Simulation summary

DFT-r2SCAN gives NaCaSbO₄ (No. 10) a density of 4.65 g/cm³, an energy above competing phases of 14 meV/atom and a cohesive energy of 4.67 eV/atom.
DFT-r2SCAN predicts that CsRb₂Li₃Sb₂ (No. 166) has a formation energy of -0.6 eV per atom.
DFT-r2SCAN predicts that CsRh2As2 (I4/mmm) has a phonon-limited resistivity at 300 K of 23 μΩ cm.
DFT-r2SCAN predicts that Tm₄O₅Te (No. 164) has a volume of 15 Å³ per atom.